DFT results

crystal  space group  theory  remark  result
Ti₂Nb₂CN₃  P4mm  r2SCAN+rVV10  -  unit cell volume (8 atoms) 81.96 Å³; volume per atom 10.25 Å³
BaSrPt₂Al₃  Cm  PET-MAD-S 1.6 (machine-learned potential)  -  unit cell volume 325.5 Å³; number of atoms in the cell 14
CsCd₄Bi₃  P4/mmm  LDA  doubtful: it relaxed to a cell whose proportions differ from the given one's by over 8%  unit cell volume (Z = 1) 249.7 Å³; volume per atom 31.21 Å³
Ta₂VSi₃C₆  P3m1  PBE  -  unit cell volume (Z = 1) 143.3 Å³; volume per atom 11.95 Å³
Cs3H2F  I4/mmm  PET-MAD-S 1.6 (machine-learned potential)  -  unit cell volume 360.3 Å³; number of formula units Z 2; volume per atom 30.03 Å³
Sr₃AsSb  Pmmn  HSE06  -  unit cell volume (10 atoms) 356.7 Å³
Rh₅Pt  P4/mmm  SevenNet-0 (machine-learned potential)  -  unit cell volume 87.00 Å³; number of formula units Z 1; volume per atom 14.50 Å³
LaZnSi  P-6m2  PET-OMAD-S (machine-learned potential)  -  unit cell volume (Z = 1) 64.87 Å³